First-principles data

BaCuScS3 (Cmcm, orthorhombic), electrons in the conduction band by r2SCAN + spin-orbit coupling (remark: The undoped crystal's own electrons and holes change the coefficient by 10 μV/K or more up to 10¹⁸ per cm³ at 900 K, and the second set's often at heavier doping and lower temperature too. Those values hang on the gap, and on giving electrons and holes the same relaxation time. r2SCAN usually makes a gap too narrow. HSE06 gives these bands a gap of 1.76 eV) -> maximum power factor divided by relaxation time at 300 K 4.3 ×10¹⁰ W/(m K² s), maximum power factor divided by relaxation time at 600 K 12 ×10¹⁰ W/(m K² s), maximum power factor divided by relaxation time at 900 K 22 ×10¹⁰ W/(m K² s)
BiSbS3 (Pmn21, orthorhombic) by vdW-DF3-opt2 (remark: doubtful: it includes the strain energy of another functional's geometry) -> E_f -0.4 eV per atom
Ca2O2BrCl2 (C2/m) by LDA -> E_f -2.1 eV per atom
Hf4N5 (I4/m) by r²SCAN -> CIELAB lightness L* 51, a* value -2, CIE 1976 b* coordinate -18, CIE 1976 a,b chroma 18
La2FeIr4Ge3 (P-4m2) by r²SCAN -> plasma energy ħω_p 2.07 eV, rms Fermi velocity ⟨v_F²⟩^(1/2) 2.45 ×10⁵ m/s, electrical resistivity times electron MFP 30.7 ×10⁻¹⁶ Ω m², lowest free-carrier plasma energy 1.37 eV, maximum plasma energy ħω_p 2.34 eV, resistivity–mean free path product along the best axis 25.1 ×10⁻¹⁶ Ω m²
ordered In0.5Al0.5Se (I4/mcm, tetragonal) by r2SCAN+rVV10 -> theoretical energy gap 0.0 eV
Na3PS4 (Pmn21, orthorhombic) by MS0 (remark: doubtful) -> electron effective mass m* 1.24 m_e
Sc3CSe (P21/m, monoclinic) by r²SCAN -> V_zz at the C nucleus 0.63 ×10²¹ V/m², electric field gradient asymmetry η at the carbon nucleus 0.22, V_zz at the Se nucleus -6.54 ×10²¹ V/m², electric field gradient asymmetry η at the selenium nucleus 0.17
MgAu6Ge2 (C2/m, monoclinic) by r²SCAN -> ρλ figure of merit along the worst transport axis 16.1 ×10⁻¹⁶ Ω m²
Li2IBr·2H2O (Pmm2, orthorhombic) by r2SCAN+rVV10 -> valence band DOS mass 2.0 m_e, effective density of states for holes at T = 300 K 7.2e+19 cm^-3, energy spacing of the two uppermost valence bands 0.03 eV
HgMgSe2 (P3m1) by PET-OMAD-S (machine-learned potential) -> lowest ω_opt(Γ) (< 0 if imaginary) 17.12 cm-1
MoTeSe (R3m) by r2SCAN+rVV10 and r2SCAN -> longitudinal e_max 0.62 C/m², maximum longitudinal piezoelectric strain constant 10.8 pC/N, maximum shear piezoelectric coefficient d 11.7 pC/N, magnitude of the hydrostatic piezoelectric coefficient d_h 9.6 pC/N, maximum g_33 over all directions 142 mV m/N, maximum thickness-mode electromechanical coupling coefficient k_t² 6.1 %
Sr2CuFeO3S (P4/nmm, tetragonal), neutral sulfur vacancy (V_S), S-rich chemical potentials by r²SCAN -> ΔE_f 3.2 eV
YPt3Ge (P4mm, tetragonal) by GGA-PBEsol -> K_0 131 GPa
ScPO4 (Cmcm, orthorhombic) by r²SCAN -> C11 279 GPa, C12 69.9 GPa, C13 82.4 GPa, C22 138 GPa, C23 47.2 GPa, C33 162 GPa
ilmenite-type ZnSiO3 (R-3, rhombohedral), zinc-site platinum (Pt_Zn), 12.5% Pt doping by GGA-PBEsol -> total magnetization of the cell 2 Bohr magnetons, largest local magnetic moment (spin contribution) 1.204 Bohr magnetons
amorphous Hf58Si42 oxide by r2SCAN with HSE06's shift (remark: a learned potential made the glass) -> theoretical Tauc gap energy E_T 5.877 eV, refractive index n at λ = 633 nm 1.826
Bi2TeO6 (P21/c, monoclinic), oxygen-site chlorine (Cl_O), Wyckoff 4e, x = 0.26, y = 0.78, z = 0.1, equilibrated with the competing phases the compound would decompose into by r2SCAN with HSE06 band edges -> defect formation energy of the +1 charge state for E_F at the valence band edge -0.08 eV, defect formation energy of the 0 charge state for E_F at the valence band edge 3.09 eV, defect formation energy of the -1 charge state for E_F at the valence band edge 5.88 eV
Zr2(PO4)2(SO4) (Pc) by r²SCAN -> theoretical energy gap 5.0 eV
InBrF2 (I41/amd, tetragonal) by G₀W₀@r2SCAN (with r2SCAN's spin-orbit coupling added) -> theoretical smallest direct gap from G0W0 with spin-orbit coupling 6.05 eV, theoretical direct QP gap minus fundamental QP gap (G_0W_0, SOC included) 0.17 eV
zincblende BN (F-43m, cubic), diffusion of boron-site magnesium via boron vacancies, -4 charge state by r²SCAN (remark: The guest and the vacancy have formal charges of one sign, so they may repel, and be kept together only by the definition) -> barrier to long-range migration in three dimensions 3.21 eV, energy at the top of the highest solute-atom jump 0.59 eV
GeS2 (P3121, trigonal), ε_biax = -0.75% in the (0001) plane by HSE -> cell length a 5.869 Å, lattice constant c 7.024 Å, volumetric mass density 3.251 g cm⁻³, mean nearest-neighbour distance 2.226 Å, shortest Ge–neighbor distance in the first coordination shell 2.226 Å, d_max from Ge to its first coordination shell 2.237 Å [experiment: unstrained GeS2 (orthorhombic, Fdd2): density 3.01 g/cm³ (298 K)]
ordered Hf0.5Zr0.5S1.5Te0.5 (P3m1, trigonal), ε_biax = +1.5% in the (0001) plane by r2SCAN+D3(BJ) -> volume 25 Å³ per atom
(110)-oriented vacancy-ordered double perovskite Cs2HfI6 surface, terminated by half a layer of I over Cs2HfI2 by r2SCAN+rVV10 -> mean of the two principal surface stresses (tension positive) 0.0 N/m